## Nb2Ba2O7 in C2/m
DFT-r2SCAN results
volume of the conventional unit cell (Z = 2): 449.1 Å³